When niobium on the aluminum site in non-crystalline AlHfO (atomic ratio Al:Hf:O = 25:12.5:62.5) (mean over sites) is calculated with HSE06 (remark: this method missed its lab check; a learned potential made the glass), the vertical level above valence band (charge +2 to +1) is 4.47 eV, the vertical level below conduction band (charge +2 to +1) is 1.26 eV, the vertical level above valence band (charge +1 to +2) is 1.97 eV, the vertical level below conduction band (charge +1 to +2) is 3.77 eV, the vertical level above valence band (charge +1 to 0) is 5.49 eV and the vertical level below conduction band (charge +1 to 0) is 0.24 eV.